DFT results

## Ag2 F2 O6 Se2 Zr1 (Cmce), V_F center, site 8f at 0 0.15 0.39
DD-RSH-CAM results
(1+/1−) level relative to the valence band maximum: 4.16 eV
(1+/1−) level's depth below the conduction band minimum: 1.38 eV

## Au1 Mn4 N2 Ni1 (P-6m2)
SevenNet-0 (machine-learned potential) results
atomic volume: 11.6 Å³ per atom

## Tl4CaPu3O12 (Im-3m)
r2SCAN results
hull distance: 69 meV/atom
E_coh per atom: 4.93 eV/atom
mass per unit volume: 9.31 g/cm^3
SOC-corrected formation energy: -2.255 eV/atom

## Ir2 Sb2 V1 Y1 (Pmn2_1)
r2SCAN results
formation energy from the elements: -0.79 eV/atom

## Bi1 P1 Sr2 Zn1 (P2_1/m), O_P center, in the growth that favours it most
r2SCAN+rVV10 with HSE06 band edges results
defect formation energy with E_F halfway between the VBM and CBM: 1.64 eV

## Al2 Be1 N4 Si1 (Pc)
r2SCAN+rVV10 results
atomic volume: 9.3 Å³ per atom

## Co2 Y2 Zr1 (Immm)
r2SCAN results
bulk modulus K: 75 GPa

## BaIrBi3 (Pmn21)
r2SCAN+rVV10 results
real part of the dielectric constant at a wavelength of 633 nm: 4.5
imaginary relative permittivity (2nk) at 633 nm: 19

## As1 Cu1 Fr1(010) slab (C2/m), 8.3 Å film
optPBE-vdW results
density of electronic states g(E) within roughly 0.2 eV on either side of the Fermi level: 1.011 states/eV per atom

## C3 Mn2 Sc2 (C2/m)
r2SCAN results
atomic volume: 11.7 Å³ per atom

## Be1 P2 Pb1 (I-42d)
r2SCAN results
formation energy from the elements: -0.10 eV/atom

## As4 Ga2 In3 Sb1(010) slab (Cm), 8.5 Å film
PBEsol results
surface ionization potential (IP): 4.89 eV

## ScInS2 (R-3m), Pm on In's site, in the growth that favours it most
r2SCAN with HSE06 band edges results
remark: further charges may be stable
defect formation energy with E_F halfway between the VBM and CBM: 1.29 eV

## Cd2 S3 Zn1 (Imm2), S_Cd center
HSE06 results
(2+/1+) level relative to the valence band maximum: 0.09 eV
(2+/1+) level's depth below the conduction band minimum: 2.28 eV
(1+/0) level relative to the valence band maximum: 0.49 eV
(1+/0) level's depth below the conduction band minimum: 1.88 eV
(0/2−) level relative to the valence band maximum: 2.01 eV
(0/2−) level's depth below the conduction band minimum: 0.35 eV

## TaVP2O10 (P4mm), at 2 GPa
N12 results
atomic volume: 11.3 Å³ per atom

## Ag1 O1 P1 Th1 (P4/nmm), mobile holes (h⁺)
HSE06 with spin–orbit coupling results
thermoelectric power at 900 K and a carrier density of 1e+18 cm⁻³: 8 μV/K
thermoelectric power at 900 K and a carrier density of 1e+19 cm⁻³: 235 μV/K
thermoelectric power at 900 K and a carrier density of 1e+20 cm⁻³: 155 μV/K

## Au1 V1 (Pmma)
HSE06 results
remark: without LO-TO splitting
highest-frequency Γ mode without LO–TO splitting: 250 cm^-1

## Sr2SnO4 (P42/ncm), holes
r2SCAN with spin–orbit coupling results
remark: The holes are so heavy that they may hop rather than move in bands, which the calculation assumes
max. power factor/τ (T = 300 K): 11 ×10¹⁰ W/(m K² s)
max. power factor/τ (T = 600 K): 13 ×10¹⁰ W/(m K² s)

## La3ScO6 (R-3)
Boltzmann equation in r2SCAN results
r2SCAN coherence fraction κ_C/(κ_P + κ_C) at 300 K: 7.80 %
r2SCAN Boltzmann-transport lattice thermal conductivity anisotropy (highest/lowest direction) at 300 K: 1.14
worst-direction phonon thermal conductivity k_ph at 300 K (Boltzmann transport, r2SCAN): 4.90 W/m·K
mean relative phonon linewidth at 300 K (r2SCAN): 2.7 %
r2SCAN BTE lattice thermal conductivity at 300 K, averaged over x, y and z: 5.35 W/m·K

## O8 P2 Pb1 Ti1 (C2/c)
r2SCAN results
b-axis electron effective mass: 1.8 m0
effective electron mass at 5° to the a* axis: 7.4 m0

## arsenic dioxide (AsO2) (P-1), at 600 K
r2SCAN+rVV10 results
intragrain lattice thermal conductivity along a for a grain size of 100 nm: 2.7 W/m·K
lattice contribution to the thermal conductivity along b within one grain of size 100 nm: 1.3 W/m·K
lattice contribution to the thermal conductivity along c within one grain of size 100 nm: 3.5 W/m·K

## amorphous 93Ta2O5·7Al2O3
r2SCAN+rVV10 results
remark: a learned potential made the glass
mass density ρ_m: 7.352 g/cm^3
modulus of elasticity in tension: 92.049 GPa
mean cation coordination number: 5.506
average distance between bonded atoms: 1.947 Å
formation energy per atom (E_form): -3.035 eV/atom

## S1 Si1 Te1 (P-1)
r2SCAN+D4 results
bulk modulus K: 13 GPa

## As2 La4 Sn1 Te1 (P2/m)
r2SCAN+rVV10 results
λ at the reflectance dip: 740 nm
reflectance at the dip: 31 %